{"formula": "Mn2SiSe4", "sg": "Pnma", "case": "at 300 K", "xc": "r2SCAN meta-GGA", "lattice thermal conductivity [W/(m K)]": 1.8, "isotopically pure lattice thermal conductivity [W/(m K)]": 1.8, "lattice thermal conductivity in 100 nm grains [W/(m K)]": 1.4, "lattice thermal diffusivity [mm²/s]": 1.1, "isochoric heat capacity [MJ/(m³ K)]": 1.68, "heat capacity weighted anharmonic linewidth percent of frequency": 2.6}
{"formula": "LaIr₂Sn₂", "sg": "P2₁/m, #11", "xc": "r2SCAN meta-GGA", "field gradient Vzz (La) [×10²¹ V/m²]": 6.65, "field gradient's asymmetry (La)": 0.40, "quadrupole coupling size (La) [MHz]": 33.1, "highest NQR line (La) [MHz]": 6.98}
{"formula": "Li₅TaO₅", "sg": "C2/m, #12", "case": "Li self-interstitial (Liᵢ)", "xc": "r²SCAN with HSE06 band edges", "remark": "further charges may be stable", "transition level above valence band (+1/0) [eV]": 4.62, "transition level below conduction band (+1/0) [eV]": 0.75}
{"formula": "Li6NCl3", "sg": "P-3m1", "xc": "MACE-MPA-0 (machine-learned potential)", "shear modulus (Hill average) [GPa]": 23.18, "Young's modulus (Hill average) [GPa]": 56.59, "elastic constant C11 [GPa]": 76.62, "elastic constant C12 [GPa]": 21.06, "elastic constant C13 [GPa]": 10.40, "elastic constant C33 [GPa]": 68.50}
{"formula": "La₃Fe₂Al₃", "sg": "C2/m, #12", "xc": "r2SCAN meta-GGA", "states at the Fermi level [per eV per atom]": 0.57}
{"formula": "KPt2S3", "sg": "R-3m", "case": "self-trapped electron", "xc": "r2SCAN meta-GGA", "remark": "no self-trapped carrier was found", "trapping energy [eV]": 0.00}
{"formula": "Na₃Ho₂ErS₆", "sg": "C2/m, #12", "xc": "r²SCAN shifted to the HSE06 gap", "refractive index at long wavelengths": 2.21, "electronic permittivity": 4.88, "refractive index at 589 nm": 2.31, "birefringence at long wavelengths": 0.112, "birefringence at 589 nm": 0.139, "Abbe number": 16}
{"formula": "Mg₃PtIn₃", "sg": "P6₃/mmc, #194", "xc": "r2SCAN meta-GGA", "field gradient Vzz (Mg) [×10²¹ V/m²]": 1.91, "field gradient's asymmetry (Mg)": 0.40, "quadrupole coupling size (Mg) [MHz]": 9.21, "highest NQR line (Mg) [MHz]": 2.68, "field gradient Vzz (In) [×10²¹ V/m²]": 3.31}
{"formula": "baddeleyite (ZrO₂)", "case": "Cl-O pair (Cl_O–Oᵢ)", "xc": "HSE06 hybrid DFT", "remark": "Cl_O–O_i(+3) has rearranged away from the named sites", "binding energy (positive if they attract) (Cl_O(+1) + O_i(+2) → Cl_O–O_i(+3)) [eV]": 0.46}
{"formula": "TlInSe₂", "sg": "R-3m, #166", "observed": "TlInSe2 (TlSe type, I4/mcm): smallest direct gap 1.36 eV (single crystal, forbidden direct transition, extrapolated to zero pressure, optical absorption)", "xc": "HSE06 hybrid DFT", "computed least direct gap [eV]": 1.07}
{"formula": "Nb₅Mo₄Fe", "sg": "P4/mmm, #123", "xc": "DFT (PBEsol)", "remark": "without LO-TO splitting", "highest zone-center phonon [cm-1]": 260}
{"formula": "CaIn₂As₂", "sg": "R-3m, #166", "case": "(10-14) face, top layer In, then As, from the bulk band edges", "xc": "r²SCAN+rVV10", "surface electron affinity [eV]": 3.19}